Calculated properties

orthorhombic Cd3Pd (#69) | r2SCAN | conventional cell volume: 296.7 Å³ | number of formula units Z: 4 | volume per atom: 18.54 Å³
monoclinic HfS4W (#4) | PET-MAD-S 1.6 (machine-learned potential) | conventional cell volume: 220.1 Å³ | number of atoms in the cell: 12
cubic Ga2LaSc (#225) | PBEsol | conventional cell volume (Z = 4): 351.4 Å³ | volume per atom: 21.96 Å³
ScGa2AlN4 (Pm) | PBEsol | conventional cell volume (8 atoms): 94.56 Å³